Simulation summary

Formula  Symmetry  Theory  Reflectance dip wavelength [nm]  Reflectance at the dip [%]
BaInPd₂Sb  P4/nmm  r2SCAN  400  30
PRuW  Pnma  r2SCAN  670  52
As₂Ni₂SrY  P3̄m1  r2SCAN  660  40
Ni3InSn5  P6/mmm  r2SCAN  440  57
IrMoTiV  F4̄3m  r2SCAN  560  60
Cl₃Hf  P6₃/mcm  r2SCAN+rVV10  430  8
BaYPd2Ga2  P-3m1  r2SCAN  390  32
Mg₇Y  Fm3̄m  r2SCAN  510  63
Al₂Au₃Zr  P6₃/mmc  r2SCAN  420  44
Yb2SnGe2  P4/mbm  r2SCAN  660  54
Sc₃Zn₁₁  Immm  r2SCAN  400  44
Pd₈Ta  I4/mmm  r2SCAN  520  58
InRh₂Sc₃  P4/mmm  r2SCAN  390  36
CuS₂Zn  R3m  r2SCAN  540  3
SrCu3In3  Pmmn  r2SCAN  540  55
La3SnO6  Cmc21  r2SCAN  580  10
FeMoSb  F4̄3m  r2SCAN  520  50
Cr₃GeV₂  P6₃/mmc  r2SCAN  580  59
PdS₄Se₂Ta₂  C2/m  r2SCAN+rVV10  740  31
Ca2ZnGa  Fm-3m  r2SCAN  530  50
La6AgAu5  Immm  r2SCAN  700  55
BaS₂SeTi  C222₁  r2SCAN  480  28
MgHf4Rh5  P4/mmm  r2SCAN  440  34
Co₂Hf₃Ir  P4/mmm  r2SCAN  700  42
BaRhAs2  Fmm2  r2SCAN  430  36
AuC₂SbSc₄  P6̄m2  r2SCAN  740  38
Sc₃Se₈Y₅  R3̄m  r2SCAN  400  5
In₂RhSm  Cmcm  r2SCAN  570  48
Co2SbTe2  P63/mmc  r2SCAN+rVV10  540  44
Ga₂PdPt  P2₁  r2SCAN  660  50
AgGa₆Sr  P4/mmm  r2SCAN  630  58
SrMg2Au4Al  R-3m  r2SCAN  650  63